First-principles data

Ruddlesden-Popper SrLa2Al2O7 in I4/mmm was studied in r²SCAN, where its vibrational entropy (50 K) equals 12 J/(mol K), its vibrational entropy (100 K) equals 54 J/(mol K), its vibrational entropy (200 K) equals 151 J/(mol K), its vibrational entropy (298 K) equals 235 J/(mol K), its vibrational entropy (600 K) equals 416 J/(mol K) and its vibrational entropy (1000 K) equals 562 J/(mol K).
AlAsO4 in P3121 was studied in r²SCAN, where its vibrational entropy (50 K) equals 9.6 J/(mol K), its vibrational entropy (100 K) equals 29.4 J/(mol K), its vibrational entropy (200 K) equals 69.6 J/(mol K), its vibrational entropy (298 K) equals 105.0 J/(mol K), its vibrational entropy (600 K) equals 186.6 J/(mol K) and its vibrational entropy (1000 K) equals 256.8 J/(mol K).